DFT results

We ran r2SCAN+U on hexagonal Ba2CrO6Os (P-6m2) and found that its density is 7.53 g cm⁻³ and its energy above the lowest-energy combination of other phases is 19 meV atom⁻¹.
We ran DFT-r2SCAN on hexagonal SnYbZn (P63mc) and found that its density is 8.69 g cm⁻³, its energy above the lowest-energy combination of other phases is -88 meV atom⁻¹, its cohesive energy is 2.86 eV per atom and its D(E_F) is 0.30 per eV per atom.
When tetragonal CrLiSe (P4/nmm) is calculated with DFT-r2SCAN, the density is 4.19 g cm⁻³, the energy above the lowest-energy combination of other phases is 241 meV atom⁻¹ and the cohesive energy is 3.26 eV per atom.
When CaPb2TeO6 (P21/c) is calculated with DFT-r2SCAN, the density is 7.90 g cm⁻³, the energy above the lowest-energy combination of other phases is 10 meV atom⁻¹ and the cohesive energy is 4.42 eV per atom. In experiments on CaPb2TeO6 (monoclinic), the density is 7.888 g/cm³ (X-ray density).
We ran r2SCAN+rVV10 on triclinic Cl2OSe (P-1) and found that its density is 2.86 g cm⁻³, its energy above the lowest-energy combination of other phases is 8 meV atom⁻¹ and its cohesive energy is 2.64 eV per atom.
We ran DFT-r2SCAN on tetragonal BaP2Rh2 (I4/mmm) and found that its density is 6.78 g cm⁻³, its energy above the lowest-energy combination of other phases is -95 meV atom⁻¹, its cohesive energy is 5.04 eV per atom and its D(E_F) is 0.65 per eV per atom.
When TlEuI3 (Cmcm) is calculated with r2SCAN+rVV10, the density is 5.95 g cm⁻³, the energy above the lowest-energy combination of other phases is -1 meV atom⁻¹ and the cohesive energy is 3.23 eV per atom.
When rhombohedral F6NiSi (R-3) is calculated with r2SCAN+U, the density is 3.86 g cm⁻³ and the energy above the lowest-energy combination of other phases is -25 meV atom⁻¹.
When SrGeO3 (Pm-3m) is calculated with DFT-r2SCAN, the density is 6.29 g cm⁻³, the energy above the lowest-energy combination of other phases is 84 meV atom⁻¹ and the cohesive energy is 5.28 eV per atom. In experiments on SrGeO3 (triclinic, P-1), the density is 4.47 g/cm³ (direct density measurement).
We ran DFT-PBE on tetragonal CsMgP (P4/nmm) and found that its density is 3.42 g cm⁻³, its energy above the lowest-energy combination of other phases is -115 meV atom⁻¹ and its cohesive energy is 2.54 eV per atom.
We ran r2SCAN+U on triclinic MnO6TbW (P1) and found that its density is 7.37 g cm⁻³ and its energy above the lowest-energy combination of other phases is 41 meV atom⁻¹.
We ran DFT-r2SCAN on Li2Mn2(SO4)3 (Fmm2) and found that its density is 3.15 g cm⁻³, its energy above the lowest-energy combination of other phases is 19 meV atom⁻¹ and its cohesive energy is 4.59 eV per atom.
When hexagonal Na2PbPt (P63/mmc) is calculated with r2SCAN+rVV10, the density is 8.24 g cm⁻³, the energy above the lowest-energy combination of other phases is 18 meV atom⁻¹, the cohesive energy is 3.15 eV per atom and the D(E_F) is 0.46 per eV per atom.
When monoclinic Ba7BiCsGe3 (Pm) is calculated with r2SCAN+rVV10, the density is 5.22 g cm⁻³, the energy above the lowest-energy combination of other phases is 40 meV atom⁻¹ and the cohesive energy is 3.28 eV per atom.
We ran DFT-r2SCAN on orthorhombic Pt3Sn3Th2Zr (Imm2) and found that its density is 11.20 g cm⁻³, its energy above the lowest-energy combination of other phases is 32 meV atom⁻¹ and its cohesive energy is 6.07 eV per atom.
We ran r2SCAN+rVV10 on monoclinic CLi2O3 (Cm) and found that its density is 2.16 g cm⁻³ and its cohesive energy is 5.29 eV per atom. Experimentally, CLi2O3 (C2/c) has a density of 2.11 g/cm³ (273 K).